Calculated properties

Within r2SCAN, CaPtH2 (space group P4/mmm, no. 123) is found to have a phonon-limited resistivity at 300 K along the best direction in r2SCAN of 6.61 μΩ cm.
Within r2SCAN, rock-salt hafnium monocarbide (space group Fm-3m, no. 225) (under 8 GPa pressure) is found to have a density of states within about 0.2 eV of the Fermi level of 0.121 states/eV per atom.
Within r2SCAN, K3SbS3 (potassium trithioantimonate(III)) (space group R3m, no. 160) is found to have a net magnetic moment of 0.00 μB/atom.
Si3GeO8 (space group P1) was studied in r2SCAN+D3(BJ)-ATM, where its computed band gap equals 5.78 eV.
Li2BaSiSe4 (space group Ama2, no. 40) was studied in HSEsol, where its computed least direct gap equals 3.63 eV, its density equals 4.09 g/cm³ and its energy above competing phases equals 14 meV/atom. Measurements on Li2BaSiSe4 (tetragonal, I-42m) find a band gap of 2.47 eV and a density of 4.16 g/cm³ (calculated from X-ray cell).
double perovskite Ba2YSbO6 (space group Fm-3m) was studied in PBEsol, where its net magnetic moment equals 0.00 μB/atom.
Within r2SCAN, the (210) surface of double perovskite Ba2MgWO6 (space group Fm-3m) is found to have a surface energy of 1.25 J/m2.
Within r2SCAN+rVV10, HBr3 (space group P21, no. 4) is found to have a density of 3.76 g/cm³ and a cohesive energy of 1.82 eV/atom.